Simulation summary

Y-Pt-Zn compound YPtZn11 (C2/m)
functional: DFT-r2SCAN
L* value: 81
a*: 4
color parameter b*: 3
chroma in the CIE L*a*b* colour space: 5

Zn-Ga-Al compound Zn2Ga5Al5 (C2/m)
functional: DFT-r2SCAN
L* value: 94
a*: 0.00
color parameter b*: -1
chroma in the CIE L*a*b* colour space: 1

Sc-Pd-Zn compound ScPd3Zn2 (Cmmm)
functional: DFT-r2SCAN
L* value: 79
a*: -1
color parameter b*: 5
chroma in the CIE L*a*b* colour space: 5

Rh4SnGe3 (rhodium tin germanide) (Pm)
functional: DFT-r2SCAN
L* value: 77
a*: -2
color parameter b*: 4
chroma in the CIE L*a*b* colour space: 5

Zr-Ta-Nb-Ir compound ZrTaNbIr (F-43m)
functional: DFT-r2SCAN
L* value: 81
a*: -1
color parameter b*: -2
chroma in the CIE L*a*b* colour space: 2

Sr-Cd-In compound Sr5Cd4In (P4/mmm)
functional: DFT-r2SCAN
L* value: 82
a*: -2
color parameter b*: 1
chroma in the CIE L*a*b* colour space: 3

FeCo3 (P4/nmm)
functional: DFT-r2SCAN
L* value: 76
a*: 2
color parameter b*: -2
chroma in the CIE L*a*b* colour space: 3

Y2NiIrAl (Imm2)
functional: DFT-r2SCAN
L* value: 76
a*: 2
color parameter b*: 1
chroma in the CIE L*a*b* colour space: 2

Hf2Ir5GaB2 (hafnium iridium gallium boride) (P4/mbm)
functional: DFT-r2SCAN
L* value: 74
a*: 1
color parameter b*: 0.00
chroma in the CIE L*a*b* colour space: 1

La-Rh-Sn compound La3Rh4Sn4 (I-43m)
functional: DFT-r2SCAN
L* value: 78
a*: -1
color parameter b*: 3
chroma in the CIE L*a*b* colour space: 3

Ba2Cu4Sb3As (P-4m2)
functional: DFT-r2SCAN
L* value: 66
a*: -1
color parameter b*: -12
chroma in the CIE L*a*b* colour space: 12

Y8CAs3Se3 (R-3m)
functional: r2SCAN+rVV10
L* value: 56
a*: -6
color parameter b*: -10
chroma in the CIE L*a*b* colour space: 11

V-Mn-Al compound VMn2Al3 (P4mm)
functional: DFT-r2SCAN
L* value: 76
a*: 0.00
color parameter b*: -2
chroma in the CIE L*a*b* colour space: 2

Tm3Pd4Ge4 (thulium palladium germanide) (Immm)
functional: DFT-r2SCAN
L* value: 73
a*: 0.00
color parameter b*: 1
chroma in the CIE L*a*b* colour space: 1

Ta2RhSe6 (tantalum rhodium selenide) (C2/m)
functional: r2SCAN+rVV10
L* value: 66
a*: -2
color parameter b*: -5
chroma in the CIE L*a*b* colour space: 5

YGeBi (Cmcm)
functional: r2SCAN+rVV10
L* value: 78
a*: 3
color parameter b*: 1
chroma in the CIE L*a*b* colour space: 3

Pb2Sb2O7 (Fd-3m)
functional: DFT-r2SCAN
L* value: 47
a*: -2
color parameter b*: 1
chroma in the CIE L*a*b* colour space: 2

Li2PtP2 (lithium platinum phosphide) (P4/mbm)
functional: DFT-r2SCAN
L* value: 58
a*: -3
color parameter b*: -7
chroma in the CIE L*a*b* colour space: 7

La-Au-In compound La3Au8In3 (Immm)
functional: DFT-r2SCAN
L* value: 83
a*: 1
color parameter b*: 11
chroma in the CIE L*a*b* colour space: 11

CaLaPd5As2 (calcium lanthanum palladium arsenide) (P4/mmm)
functional: DFT-r2SCAN
L* value: 78
a*: -2
color parameter b*: 5
chroma in the CIE L*a*b* colour space: 5

Hf-Au-Al compound Hf2AuAl2 (C2/m)
functional: DFT-r2SCAN
L* value: 76
a*: 1
color parameter b*: 8
chroma in the CIE L*a*b* colour space: 8

Ba2C (barium carbide) (P4/mmm)
functional: DFT-r2SCAN
L* value: 66
a*: 7
color parameter b*: 8
chroma in the CIE L*a*b* colour space: 11